{"compound": "Y₃LuGa₂B₂", "space_group": "Cm", "method": "r²SCAN", "remark": "doubtful: two programs disagree under PBEsol", "mean B–neighbor distance (2 nearest neighbors) [Å]": 2.271, "mean Ga–neighbor distance (2 nearest neighbors) [Å]": 2.271}